Formula & Symmetry & System & Theory & Remark & Result \\
\hline
Zn2HfO4 & C2/m & - & r2SCAN0 & - & formation enthalpy -2.57 eV atom⁻¹ \\
Ba2BiScS5 & Cmc2_1 & - & r2SCAN+rVV10 & - & modulus of the scandium nuclear quadrupole coupling e²Qq/h 13.2 MHz; highest nuclear quadrupole resonance frequency of scandium 2.53 MHz \\
MgPtO3 & P2_1/c & - & r²SCAN & - & largest eigenvalue of κ_lat (r2SCAN, phonon BTE, T = 300 K) 19.89 W m⁻¹ K⁻¹ \\
indium phosphide & - & Ba-on-In substitution & DD-RSH-CAM & - & emission FWHM at room temperature for hole capture in charge state -1 0.33 eV \\
cubic LaP(100)/orthorhombic GeS(100) stack & - & - & r2SCAN+rVV10 & - & work of separation 0.828 J/m2; shortest interatomic distance across the interface 2.53 angstrom; interfacial dipole -0.879 eV \\
ScV2O6 & Cm & - & r2SCAN+U & - & elastic modulus c11 235 GPa; elastic modulus c12 93.8 GPa; elastic modulus c13 93.6 GPa; elastic modulus c22 281 GPa; elastic modulus c23 97.3 GPa; elastic modulus c33 195 GPa \\
SrAu6Si & R-3m & - & r²SCAN & - & elastic modulus c11 151 GPa; elastic modulus c12 87.2 GPa; elastic modulus c13 75.4 GPa; elastic modulus c33 112 GPa; elastic modulus c44 0.5 GPa; elastic modulus c14 -1.9 GPa \\
ScSbO3 & P-31c & - & r²SCAN & - & calculated minimum direct band gap 4.07 eV \\
Sr2MgAs2 & Cmc2_1 & Al-on-Mg substitution & r2SCAN+rVV10 with HSE06 band edges & - & trap level Et − Ev (0/+1) 1.82 eV; donor ionization energy (0/+1) 0.03 eV \\
PtPd6Au & Fm-3m & - & SevenNet-l3i5 (machine-learned potential) & - & lowest zone-center optical phonon frequency (negative if imaginary) 71.29 cm-1 \\
SrLaCuSe2S & Cmcm & - & r2SCAN+rVV10 & without LO-TO splitting & highest phonon wavenumber at q = 0 (without LO–TO splitting) 290 cm-1 \\
TaNiSi & Pnma & - & r²SCAN & - & theoretical density 11.19 g/cc; decomposition energy ΔEd (compound minus competing phases) -48 meV/atom; E_coh 6.47 eV atom⁻¹; DOS(EF) 0.53 per eV per atom \\